First-principles data

Compound & Symmetry & Method & Remark & Result \\
\hline
carbon dioxide & P4$_{2}$/mnm & HSE06+D3 & doubtful: two programs disagree under rVV10 & unit cell volume 90.63 Å³; number of formula units Z 2 \\
AlZrN & P31m & PBE & - & volume of the unit cell 123.3 Å³; number of formula units Z 3; volume per atom 13.70 Å³ \\
Co$_{4}$As$_{11}$Te & Cm & r²SCAN & - & unit-cell volume (Z = 2) 572.5 Å³ \\
Ni$_{4}$Pd$_{2}$PtFe & Pmm2 & PBEsol & - & unit cell volume (Z = 1) 98.13 Å³; volume per atom 12.27 Å³ \\